C6H5N2O6Rb [#14] | hybrid DFT (HSE06) | theoretical band gap 2.9 eV
La3 S6 Sc1 [#11] | hybrid DFT (HSE06) | theoretical band gap 1.9 eV
Ge1 Ni3 [#194] | hybrid DFT (HSE06) | theoretical band gap 0.0 eV
olivine-type calcium orthogermanate | hybrid DFT (HSE06) | theoretical band gap 5.5 eV